DFT results

hexagonal InGaSSe (space group P6$_3$mc)
functional: DFT-LDA
unit cell volume: 193.8 Å³
number of formula units Z: 2
volume per atom: 24.23 Å³